Calculated properties

When Ba3TaO6 [C2/m] is calculated with r2SCAN, with independent particles, the film extinction coefficient at 365 nm is 0.01 and the thin-film refractive index (n) at λ = 365 nm is 2.01.